In experiments on MnSO4·5H2O (P-1), the density is 2.03 g/cm³ (jokokuite). r²SCAN+U+rVV10 predicts that jokokuite (MnSO4·5H2O) has a formation energy relative to the convex hull of 0.0 meV/atom and a density of 2.20 g/cm^3.

r²SCAN+U predicts that MnGeTeO6 (No. 149) has a formation energy relative to the convex hull of 0.0 meV/atom, a density of 5.71 g/cm^3 and a formation enthalpy with spin-orbit coupling of -1.659 eV/atom.

r²SCAN+U predicts that CsAgCeBr5 (No. 15) has a formation energy relative to the convex hull of 44 meV/atom and a density of 4.01 g/cm^3.

r²SCAN+U predicts that ThPuBr6 (No. 148) has a formation energy relative to the convex hull of 30 meV/atom and a density of 5.29 g/cm^3.

r²SCAN+U gives Ta3Mo(PO4)6 (No. 146) a formation energy relative to the convex hull of 0.0 meV/atom, a density of 4.13 g/cm^3 and a formation enthalpy with spin-orbit coupling of -2.731 eV/atom.

DFT-r2SCAN gives RbAtF2 (R-3m) a formation energy relative to the convex hull of 64 meV/atom, a density of 4.65 g/cm^3 and a formation enthalpy with spin-orbit coupling of -2.048 eV/atom.

r²SCAN+rVV10 gives Rb2ReBr4F2 (No. 12) a formation energy relative to the convex hull of 42 meV/atom, an atomisation energy per atom of 3.64 eV/atom, a density of 4.73 g/cm^3 and a formation enthalpy with spin-orbit coupling of -1.701 eV/atom.

Experiment gives ErAgSe2 (P212121) a density of 7.32 g/cm³ (directly measured, not X-ray density). DFT-r2SCAN gives ErAgSe2 (No. 19) (remark: 4f levels left out) a formation energy relative to the convex hull of 6 meV/atom and a density of 7.39 g/cm^3.